formula	space group	theory	remark	result
ZrFe2Sb	P6_3/mmc	r2SCAN+rVV10	not the ground state	unit cell volume 133.9 Å³; number of atoms in the cell 8
SnGeS3	P2_1/c	r2SCAN0	-	cell volume V (Z = 4) 541.0 Å³
Zr5Ga2Sn2	Cmce	DFT-r2SCAN	-	unit cell volume (Z = 4) 782.6 Å³
B2NAs	P-4m2	GFN1-xTB (tight binding)	-	conventional cell volume 38.25 Å³; number of atoms in the cell 4; volume per atom 9.563 Å³
delafossite silver iron oxide	R-3m	DFT-PBE	-	cell volume (hexagonal axes) 151.9 Å³; number of formula units Z 3; volume per atom 12.66 Å³
Ca2YTe3	P-3m1	MACE-MPA-0 (machine-learned potential)	-	unit cell volume (Z = 1) 187.7 Å³
ScSnN	P-6m2	r2SCAN-L	-	volume of the conventional unit cell 104.9 Å³; number of atoms in the cell 6
In3AlN4	R3m	DFT-PBEsol	-	unit cell volume (hexagonal axes, 24 atoms) 341.1 Å³; volume per atom 14.21 Å³